Simulation summary

| Compound | Space group | Functional | Unit cell volume [Å³] | Number of formula units Z |
|---|---|---|---|---|
| NaAgSe | P4/nmm | rev-vdW-DF2 | 140.2 | 2 |